| compound | symmetry | experiment | method | result |
|---|---|---|---|---|
| RbRhS2 | R-3m | - | r2SCAN shifted to the HSE06 gap | ordinary index n<sub>o</sub> at 589 nm (E ⊥ c) 3.48; refractive index along the c axis at 589 nm 2.68 |
| 6H-zinc monoselenide | - | ZnSe (F-43m): refractive index 2.41 (at 10600 nm), refractive index 2.62 (average index) | r2SCAN shifted to the HSE06 gap | ordinary index n<sub>o</sub> at 589 nm (E ⊥ c) 2.62; refractive index along the c axis at 589 nm 2.63 |
| C18H28N2O9 | C2 | - | r2SCAN+rVV10 shifted to the HSE06 gap | index of refraction at 589 nm almost perpendicular to the ab-plane 1.60; real part of the refractive index for E ∥ b at 589 nm 1.72; refractive index at 589 nm in a direction 9° from the a axis 1.74 |
| K<sub>2</sub>Cr<sub>2</sub>HAsO<sub>10</sub> | No. 145 | - | r2SCAN shifted to the HSE06 gap | ordinary index n<sub>o</sub> at 589 nm (E ⊥ c) 1.83; refractive index along the c axis at 589 nm 1.88 |
| Pb<sub>2</sub>GeI<sub>6</sub> | No. 166 | - | r2SCAN shifted to the HSE06 gap + spin-orbit coupling | ordinary index n<sub>o</sub> at 589 nm (E ⊥ c) 3.09; refractive index along the c axis at 589 nm 2.88 |
| KCuSbBr<sub>6</sub> | No. 5 | - | r2SCAN+rVV10 shifted to the HSE06 gap | refractive index at 589 nm in a direction 39° from the a axis 1.94; real part of the refractive index for E ∥ b at 589 nm 2.19; principal refractive index at 589 nm (axis inclined 44° to c) 2.21 |
| AlVTe<sub>2</sub>O<sub>8</sub> | No. 14 | - | r2SCAN+rVV10 shifted to the HSE06 gap | real part of the refractive index for E ∥ b at 589 nm 2.12; principal refractive index at 589 nm (axis inclined 46° to c) 2.14; refractive index at 589 nm in a direction 23° from the a axis 2.27 |
| RbCoIrS3 | P21/m | - | r2SCAN shifted to the HSE06 gap | refractive index at 589 nm in a direction 23° from the a axis 2.40; RI at 589 nm (vibration direction 37° from b) 3.15; RI at 589 nm (vibration direction 53° from b) 3.62 |